Q: What does r²SCAN+rVV10 give for Cd27Te19Se8 [F-43m]?
A: The volume of the unit cell (Z = 4) is 7087 Å³.

Task: estimate the SevenNet-l3i5 (machine-learned potential) result for FeCoPtNi [Pmmm].
Answer: unit cell volume (4 atoms) 49.05 Å³ and volume per atom 12.26 Å³